YIrSbO in P4/nmm, 193Ir Mössbauer spectrum by r2SCAN meta-GGA -> δ_IS (Ir, rel. to Ir metal) -0.97 mm/s
MoIr in P4/mmm, 193Ir Mössbauer spectrum by r2SCAN meta-GGA -> δ_IS (Ir, rel. to Ir metal) 1.02 mm/s